DFT results

[r²SCAN+rVV10] C:H glass (46 at.% H, density 1.783 g/cm³) (remark: a learned potential made the glass; this method failed its lab check; its conductivities tend to be low): κAF(300 K) = 0.936 W/(m K), thermal diffusivity at 300 K = 0.505 mm²/s
[r²SCAN+rVV10] TaNbYOx glass (Ta:Nb:Y = 60:30:10) (remark: a learned potential made the glass; this method failed its lab check; its conductivities tend to be low): κAF(300 K) = 0.666 W/(m K), thermal diffusivity at 300 K = 0.309 mm²/s
[r²SCAN+rVV10] SiAlTiZrOx glass (Si:Al:Ti:Zr = 65:18:11:6) (remark: a learned potential made the glass; this method failed its lab check; its conductivities tend to be low): κAF(300 K) = 0.868 W/(m K), thermal diffusivity at 300 K = 0.469 mm²/s
[r²SCAN+rVV10] GaSiWOx glass (Ga:Si:W = 50:30:20) (remark: a learned potential made the glass; this method failed its lab check; its conductivities tend to be low): κAF(300 K) = 0.558 W/(m K), thermal diffusivity at 300 K = 0.285 mm²/s
[r²SCAN+rVV10] Si-Al-O-N glass (cation ratio Si:Al = 51:49, N/(N+O) = 0.31) (remark: a learned potential made the glass; this method failed its lab check; its conductivities tend to be low): κAF(300 K) = 1.23 W/(m K), thermal diffusivity at 300 K = 0.566 mm²/s
[r²SCAN+rVV10] amorphous In38Ga35Sn27 oxide (remark: a learned potential made the glass; this method failed its lab check; its conductivities tend to be low): κAF(300 K) = 0.810 W/(m K), thermal diffusivity at 300 K = 0.322 mm²/s
[r²SCAN+rVV10] Ge–Te glass (22 at.% Ge and 78 at.% Te) (remark: a learned potential made the glass; this method failed its lab check; its conductivities tend to be low): κAF(300 K) = 0.128 W/(m K), thermal diffusivity at 300 K = 0.112 mm²/s
[r²SCAN+rVV10] ZrBiNbOx glass (Zr:Bi:Nb = 50:40:10) (remark: a learned potential made the glass; this method failed its lab check; its conductivities tend to be low): κAF(300 K) = 0.712 W/(m K), thermal diffusivity at 300 K = 0.314 mm²/s
[r²SCAN+rVV10] amorphous Ge10Te77Se13 (remark: a learned potential made the glass; this method failed its lab check; its conductivities tend to be low): κAF(300 K) = 0.127 W/(m K), thermal diffusivity at 300 K = 0.112 mm²/s
[r²SCAN+rVV10] Si0.408C0.592:H glass (29 at.% H, density 2.321 g/cm³) (remark: a learned potential made the glass; this method failed its lab check; its conductivities tend to be low): κAF(300 K) = 0.965 W/(m K), thermal diffusivity at 300 K = 0.492 mm²/s
[r²SCAN+rVV10] B0.059C0.941:H glass (15 at.% H, density 1.950 g/cm³) (remark: a learned potential made the glass; this method failed its lab check; its conductivities tend to be low): κAF(300 K) = 1.41 W/(m K), thermal diffusivity at 300 K = 0.844 mm²/s
[r²SCAN+rVV10] amorphous Si70Al30 oxynitride with 15% N (remark: a learned potential made the glass; this method failed its lab check; its conductivities tend to be low): κAF(300 K) = 1.04 W/(m K), thermal diffusivity at 300 K = 0.536 mm²/s